DFT results

| Compound | Space group | Theory | Result |
|---|---|---|---|
| rock-salt NTb | - | DFT-HSE06 | relaxation-time-normalized electrical conductivity of the undoped crystal at 600 K 0.0049 ×10¹⁸ per Ω m s; relaxation-time-normalized electrical conductivity of the undoped crystal at 900 K 0.12 ×10¹⁸ per Ω m s |
| PmS6Tl3Y2 | C2/m | r²SCAN+rVV10 | first-neighbor distance r(Y–S) 2.75 Å; first-neighbor distance r(Pm–S) 2.81 Å; first-neighbor distance r(Tl–S) 3.19 Å |